Simulation summary

We ran DFT (r2SCAN) on InB$_{4}$P$_{4}$Sb [I$\bar{4}$, no. 82] (remark: without LO-TO splitting) and found that its highest phonon wavenumber at q = 0 (without LO–TO splitting) is 701 cm-1. When CuMnCr$_{4}$S$_{8}$ [F$\bar{4}$3m, no. 216] (300 K) is calculated with DFT (r2SCAN), the median phonon MFP for thermal transport is 120 nm, the median speed of heat-carrying phonons is 2.9 km s⁻¹ and the median phonon lifetime (heat-carrying modes) is 34 ps. When Ga$_{2}$Sn$_{2}$O$_{5}$ [Ccc2, no. 37] is calculated with r2SCAN+rVV10, the calculated density is 5.04 g cm⁻³, the formation energy ΔE$_{cp}$ relative to the most competing phases is 119 meV per atom and the crystal binding energy relative to isolated atoms is 4.75 eV/atom. We ran DFT (r2SCAN) on InAl3Te6 [Pm] and found that its calculated density is 4.71 g cm⁻³, its formation energy ΔE$_{cp}$ relative to the most competing phases is 17 meV per atom and its crystal binding energy relative to isolated atoms is 3.20 eV/atom. We ran hybrid DFT (HSE06) on orthorhombic lanthanum dititanate(100) surface [Cmc2$_{1}$, no. 36] (terminated by La$_{2}$Ti$_{2}$O$_{7}$ over La$_{2}$Ti$_{2}$O$_{7}$, from the bulk band edges) and found that its VBM depth below vacuum is 6.13 eV. We ran r2SCAN+rVV10 on RuAl(110) on ZrN(110) (rock salt structure) and found that its separation work is 3.40 J/m², its metal–substrate work of adhesion W$_{a}$ (not exceeding 2σ_metal) is 3.40 J/m², its wetting angle θ is 75 degrees and its interface spacing is 2.01 Å. When p-type transport in rubidium tetraperoxotantalate [I$\bar{4}$2m, no. 121] is calculated with r2SCAN with spin–orbit coupling (remark: The holes are so heavy that they may hop rather than move in bands, which the calculation assumes), the Seebeck coefficient S at T = 600 K and doping concentration 1e+18 cm⁻³ is 798 uV/K, the Seebeck coefficient S at T = 600 K and doping concentration 1e+19 cm⁻³ is 600 uV/K, the Seebeck coefficient S at T = 600 K and doping concentration 1e+20 cm⁻³ is 402 uV/K and the Seebeck coefficient S at T = 600 K and doping concentration 1e+21 cm⁻³ is 202 uV/K. We ran DD-RSH-CAM, as a correction to r2SCAN on the (10-14) surface of dolomite-type SrSn(BO3)2 [R-3] (remark: about 0.8 eV more on a face of like energy) and found that its surface DD-RSH-CAM electron affinity is 1.31 eV and its E$_{vac}$ − E$_{VBM}$ (DD-RSH-CAM, lowest-energy surface) is 9.32 eV.